At the rMS-RPBEl level, the point defect Mn_Ru in OsRuP4 (space group P2/m, #10) (1 in every 8 substituted) shows a net magnetic moment of the simulation cell (spin only) of 0.996 Bohr magnetons and a largest single-site spin moment (m_max) of 1.143 Bohr magnetons.
According to DFT (r2SCAN), TaNb2VIr4Ge4 (space group Pmm2) has a modulus of rigidity (G) of 81 GPa and a modulus of elasticity in tension of 216 GPa.